Computed values

## ZnAu4La2Si3 (space group P-4m2, no. 115)
DFT-r2SCAN results
interband ε2 (0.5 eV): 84
interband ε2 (0.75 eV): 30
interband ε2 (1 eV): 20
interband ε2 (1.25 eV): 16
interband ε2 (1.5 eV): 13
interband ε2 (2 eV): 17

## Fe2Ca2O7 (space group Fd-3m, no. 227)
r²SCAN+U results
interband ε2 (0.5 eV): 22
interband ε2 (0.75 eV): 6.3
interband ε2 (1 eV): 17
interband ε2 (1.25 eV): 12
interband ε2 (1.5 eV): 14
interband ε2 (2 eV): 13

## SnNb4GeB2 (space group P-6m2, no. 187)
DFT-r2SCAN results
interband ε2 (0.5 eV): 73
interband ε2 (0.75 eV): 34
interband ε2 (1 eV): 27
interband ε2 (1.25 eV): 20
interband ε2 (1.5 eV): 19
interband ε2 (2 eV): 15

## Pt3PdSe8 (space group R-3m, no. 166)
r²SCAN+rVV10 results
interband ε2 (0.5 eV): 2.2
interband ε2 (0.75 eV): 2.4
interband ε2 (1 eV): 6.7
interband ε2 (1.25 eV): 10
interband ε2 (1.5 eV): 19
interband ε2 (2 eV): 19

## Zn4LaSr (space group Pmmm, no. 47)
DFT-r2SCAN results
interband ε2 (0.5 eV): 76
interband ε2 (0.75 eV): 51
interband ε2 (1 eV): 41
interband ε2 (1.25 eV): 28
interband ε2 (1.5 eV): 16
interband ε2 (2 eV): 8.4

## Zn2PtCo (space group Fm-3m, no. 225)
DFT-r2SCAN results
interband ε2 (0.5 eV): 35
interband ε2 (0.75 eV): 47
interband ε2 (1 eV): 58
interband ε2 (1.25 eV): 42
interband ε2 (1.5 eV): 31
interband ε2 (2 eV): 16

## Pd2SrB2C (space group I4/mmm, no. 139)
DFT-r2SCAN results
interband ε2 (3 eV): 15
interband ε2 (5 eV): 4.5

## YMgHg2 (space group Fm-3m)
DFT-r2SCAN results
interband ε2 (0.5 eV): 19
interband ε2 (0.75 eV): 27
interband ε2 (1 eV): 30
interband ε2 (1.25 eV): 30
interband ε2 (1.5 eV): 33
interband ε2 (2 eV): 21

## SbTeSe (space group C2/m, no. 12)
r²SCAN+rVV10 results
interband ε2 (3 eV): 26
interband ε2 (5 eV): 4.6

## Ta2V3Mn (space group R-3m)
DFT-r2SCAN results
interband ε2 (0.5 eV): 22
interband ε2 (0.75 eV): 27
interband ε2 (1 eV): 34
interband ε2 (1.25 eV): 36
interband ε2 (1.5 eV): 43
interband ε2 (2 eV): 43

## ZnPtLaCa (space group Amm2, no. 38)
DFT-r2SCAN results
interband ε2 (3 eV): 8.7
interband ε2 (5 eV): 5.0

## Rh4GaSi3 (space group R3)
DFT-r2SCAN results
interband ε2 (3 eV): 17
interband ε2 (5 eV): 11